Simulation summary

Within PET-MAD-S 1.6 (machine-learned potential), YAu2Al2 in I4/mmm is found to have a unit cell volume of 196.3 Å³ and a number of atoms in the cell of 10.
Within DFT (PBE), rhombohedral ZnTlAlO$_{4}$ in R3m is found to have a volume of the conventional unit cell (hexagonal axes) of 256.1 Å³ and a number of formula units Z of 3.
Within PET-MAD-S 1.6+D3(BJ) (machine-learned potential), W3MoS8 in P-6m2 is found to have a conventional cell volume (12 atoms) of 215.2 Å³.
Within MACE-MPA-0 (machine-learned potential), rhombohedral V$_{2}$IrCo in R-3m (remark: not the ground state) is found to have a volume of the unit cell (hexagonal axes, Z = 3) of 158.7 Å³.
β-RbCrCl$_{3}$ was studied in DFT (PBEsol) (remark: not the ground state), where its unit cell volume (20 atoms) equals 515.0 Å³.
tetragonal ordered Ag$_{2}$CdGe$_{0.25}$Si$_{0.75}$S$_{4}$ in I-4m2 was studied in r2SCANh, where its cell volume (64 atoms) equals 1436 Å³ and its volume per atom equals 22.43 Å³.
W3MoS5Te2Se in Pm was studied in rev-vdW-DF2, where its cell volume V equals 244.7 Å³ and its number of formula units Z equals 1.
Nd2Ni2S in R-3m was studied in r2SCAN meta-GGA, where its unit cell volume (hexagonal axes, Z = 3) equals 314.5 Å³ and its volume per atom equals 20.97 Å³.
GdCo2SnGe in I4mm was studied in PET-OMat-S (machine-learned potential), where its unit cell volume equals 180.2 Å³, its number of formula units Z equals 2 and its volume per atom equals 18.02 Å³.
cubic Ca$_{4}$Ir$_{7}$As$_{6}$ in Im-3m was studied in r2SCAN meta-GGA, where its conventional cell volume (34 atoms) equals 580.4 Å³.
LaHfN2 in R-3m was studied in SCAN+rVV10, where its conventional cell volume (hexagonal axes, 12 atoms) equals 168.4 Å³ and its volume per atom equals 14.04 Å³.
Within r2SCAN meta-GGA, tetragonal GaAl$_{2}$BN$_{4}$ in I-42m is found to have a unit cell volume (Z = 2) of 149.6 Å³.
Within DFT (PBEsol), Mg2PtAl in P63/mmc is found to have a volume of the conventional unit cell (Z = 2) of 140.7 Å³.
Within rev-vdW-DF2, trigonal In$_{5}$Ga$_{3}$S$_{8}$ in P3m1 is found to have a cell volume of 397.1 Å³ and a number of formula units Z of 1.
Heusler Pd$_{2}$HfAl in Fm-3m was studied in DFT (PBE), where its cell volume V (16 atoms) equals 265.6 Å³ and its volume per atom equals 16.60 Å³.
Within PET-MAD-S 1.6 (machine-learned potential), HfSi3C2Ge2 in P3m1 is found to have a unit cell volume of 118.1 Å³, a number of formula units Z of 1 and a volume per atom of 14.77 Å³.
Within r2SCAN+D3(BJ), tetragonal Sr$_{2}$Cu in I4/mmm is found to have a cell volume of 204.7 Å³ and a number of formula units Z of 2.
hexagonal BaMo$_{3}$N$_{6}$ in P-62m was studied in r2SCAN meta-GGA, where its volume of the conventional unit cell equals 147.8 Å³, its number of formula units Z equals 1 and its volume per atom equals 14.78 Å³.
NiAs-type molybdenum mononitride in P6$_{3}$/mmc was studied in optB88-vdW, where its volume of the conventional unit cell equals 41.33 Å³ and its number of atoms in the cell equals 4.
Within r2SCAN meta-GGA, trigonal TlNiTi$_{2}$S$_{6}$ in P-31m is found to have a conventional cell volume (Z = 1) of 238.5 Å³.
Ni3S4 in Fd-3m was studied in DFT (PBE), where its unit-cell volume (56 atoms) equals 846.2 Å³ and its volume per atom equals 15.11 Å³.
Within PET-MAD-S 1.6 (machine-learned potential), In5AsSb4 in R-3m is found to have a conventional cell volume (hexagonal axes) of 811.4 Å³ and a number of formula units Z of 3.
tetragonal Ta$_{2}$Nb$_{2}$Fe in I4/mmm was studied in HISS, where its volume of the unit cell equals 168.0 Å³ and its number of formula units Z equals 2.
monoclinic In$_{2}$Ga$_{3}$AlN$_{6}$ in Cm was studied in GFN1-xTB (tight binding), where its cell volume equals 339.5 Å³ and its number of formula units Z equals 2.